Calculated properties

Sn4Cu3 (space group C2/m, monoclinic) by HSE06 → unit cell volume (Z = 2) 285.0 Å³, volume per atom 20.36 Å³
Ca2PF (space group Pmmn, orthorhombic) by MACE-MPA-0 (machine-learned potential) → cell volume V (Z = 2) 172.3 Å³
CdHg4Te5 (space group I-4m2) by MACE-MPA-0+D3(BJ) (machine-learned potential) → volume of the unit cell (20 atoms) 706.5 Å³
Sn3Ag2CdSc3 (space group Amm2, orthorhombic) by PBEsol → unit cell volume (18 atoms) 380.9 Å³
LiGeNbO5 (space group Pnma, orthorhombic) by PBE → unit cell volume (Z = 4) 404.7 Å³
GaMg3O (space group Pm-3m, cubic) by WC → volume of the conventional unit cell 78.25 Å³, number of formula units Z 1
AgScSe2 (space group P2_12_12_1, orthorhombic) by PBEsol → volume of the conventional unit cell 340.8 Å³, number of atoms in the cell 16
NbTaHfC3 (space group P4mm, tetragonal) by r2SCAN+rVV10 → unit cell volume (12 atoms) 139.2 Å³